hexagonal copper(II) selenide was studied in DFT (r2SCAN), where its DOS at the Fermi level equals 0.29 per eV per atom.

Within CHGNet 0.3.0 (machine-learned potential), RhRuSr<sub>2</sub>O<sub>6</sub> (space group R-3, rhombohedral) is found to have an incompressibility of 146 GPa.

Within Meep, on r2SCAN, Os<sub>2</sub>YGe<sub>2</sub> (space group I4/mmm, tetragonal) is found to have an image contrast of the mask's dense lines of 97.5 % and a two-pitch best-focus delta of the mask of 5.2 nm.

Within DFT (r2SCAN), AgRu<sub>2</sub>Ge (space group P1, triclinic) is found to have a volume per atom of 15.0 A^3/atom.

Within r2SCAN+rVV10 with HSE06 band edges, a vacant tellurium site in Al<sub>2</sub>SiTe (space group I-42d, tetragonal) is found to have an emission bandwidth at 300 K for electron capture by a center of charge +1 of 0.36 eV.

Within r2SCAN+rVV10 with HSE06 band edges, aluminum at the tin position in SnPt<sub>2</sub>S<sub>6</sub> (space group C2/m, monoclinic) (remark: further charges may be stable) is found to have a trap level E<sub>t</sub> − E<sub>v</sub> (0/-) of 0.21 eV and a trap depth E<sub>c</sub> − E<sub>t</sub> (0/-) of 1.72 eV.

Within r2SCAN with HSE06 band edges, fluorine at the oxygen position in Ta<sub>3</sub>Bi<sub>7</sub>O<sub>18</sub> (space group P1, triclinic) (site 1a at 0.32 0.47 0.93) is found to have a number of unpaired electrons in the +1 charge state of 0.00, a number of unpaired electrons in the 0 charge state of 1 and a number of unpaired electrons in the -1 charge state of 0.00.

Te vacancy in Ba4Nb2TeO12 (space group R3m) was studied in r2SCAN with HSE06 band edges, where its trap level E<sub>t</sub> − E<sub>v</sub> (-/2-) equals 2.56 eV, its trap depth E<sub>c</sub> − E<sub>t</sub> (-/2-) equals 1.87 eV, its trap level E<sub>t</sub> − E<sub>v</sub> (2-/4-) equals 3.23 eV, its trap depth E<sub>c</sub> − E<sub>t</sub> (2-/4-) equals 1.20 eV, its trap level E<sub>t</sub> − E<sub>v</sub> (4-/6-) equals 3.46 eV and its trap depth E<sub>c</sub> − E<sub>t</sub> (4-/6-) equals 0.97 eV.